First-principles data

At the DFT (r2SCAN) level, Co₆Ge₄La [No. 187] shows a La 5d contribution to N(E_F) in states per eV per La atom of 0.27, a La 4f contribution to N(E_F) in states per eV per La atom of 0.052, a Co 3d contribution to N(E_F) in states per eV per Co atom of 0.64, a Ge 4s contribution to N(E_F) in states per eV per Ge atom of 0.022 and a Ge 4p contribution to N(E_F) in states per eV per Ge atom of 0.15. According to DFT (PBEsol), indium orthotantalate [No. 65] (+1% uniaxial strain along [100]) has a lowest zone-center optical phonon frequency (negative if imaginary) of 65.25 cm^-1, a Tr(κ_L)/3 at 300 K of 16.54 W m-1 K-1 and an average lattice thermal conductivity of the isotopically pure crystal at 300 K of 16.56 W m-1 K-1. At the DFT (r2SCAN) level, AsLaO₃ [No. 14] shows a lanthanum phonon band centre of 131 cm^-1, an arsenic phonon band centre of 256 cm^-1 and an oxygen phonon band centre of 395 cm^-1. According to hybrid DFT (HSE06), ε-dititanium nitride [No. 136] has a calculated band gap E_g of 0.00 eV. At the DFT (r2SCAN) level, Bi₃Sc₄Te [No. 65] shows a highest phonon energy ħω_max of 28 meV. At the r2SCAN+rVV10 with HSE06 band edges level, Fm-3m Rh(111) on R-3m KYS2(0001) (remark: this method failed a lab check: a barrier's change between two metals on one substrate) shows a Schottky barrier to the conduction band of 2.94 eV and a Schottky barrier to the valence band of 0.31 eV. At the DFT (r2SCAN) level, MoRu3 [Pmmn] (remark: metallic, and in good metals electrons carry most of the heat) shows an electronic thermal conductivity from the Wiedemann–Franz law at 300 K of 33 W m-1 K-1, a Pugh's ductility index (B/G) of 1.87, a v_l of 6.80 km s⁻¹, a transverse elastic wave velocity v_t of 3.80 km s⁻¹, a mean sound velocity v_m of 4.23 km s⁻¹, a T_Debye of 523 K and a κ_L,min of 1.4 W m-1 K-1. At the DFT (r2SCAN) level, ε-oxovanadium(V) phosphate [No. 9] shows a max. longitudinal piezo coefficient e of 1.10 C m⁻², a maximum d_33 over all directions of 20.4 pC/N, a maximum shear piezoelectric charge constant of 17.8 pC/N, a hydrostatic piezoelectric strain coefficient (magnitude) of 15.3 pC/N, a maximum longitudinal g coefficient of 196 mV m/N and a largest electromechanical coupling k_t² of 19.2 %. According to DFT (r2SCAN), Cr₂NbP [No. 63] has a number of electrons in occupied 4d states per Nb atom of 4.4, an occupied Nb 4d band center relative to the Fermi level of -2.44 eV, a number of electrons in occupied 3d states per Cr atom of 5.1, an occupied Cr 3d band center relative to the Fermi level of -2.18 eV, a number of electrons in occupied 3p states per P atom of 3.7 and an occupied P 3p band center relative to the Fermi level of -5.18 eV. According to DFT (r2SCAN), Zr2NiSi [P21/m] has a plasma frequency of 3.22 eV, a root-mean-square Fermi velocity of 2.98 ×10⁵ m/s, a bulk resistivity × electron mean free path of 15.2 ×10⁻¹⁶ Ω m², a minimum unscreened plasma frequency of 2.55 eV, a max. plasma freq. of 3.90 eV and a resistivity × MFP along the best axis of 10.9 ×10⁻¹⁶ Ω m². At the r2SCAN+U shifted to the HSE06 gap level, barbosalite (Fe₃H₂O₁₀P₂) shows a long-wavelength refractive index of 1.91, a high-frequency relative permittivity of 3.64, a real part of the complex refractive index at 589 nm of 1.67, a long-wavelength birefringence of 0.118, a birefringence (λ = 589 nm) of 0.432 and a direct optical absorption onset E_onset at 1 μm⁻¹ of 1.83 eV. When Fe3H2O10P2 (P21/c) is measured, the refractive index is 1.81 (barbosalite, at 589 nm, mean index, natural mineral, minor Mn). According to r2SCAN+rVV10, C13H9N3O [Cc] has a number of electrons in occupied 2p states per C atom of 2.7, an occupied C 2p band center relative to the valence band maximum of -5.14 eV, a number of electrons in occupied 1s states per H atom of 0.7, an occupied H 1s band center relative to the valence band maximum of -6.30 eV, a number of electrons in occupied 2p states per O atom of 4.6 and an occupied O 2p band center relative to the valence band maximum of -5.10 eV.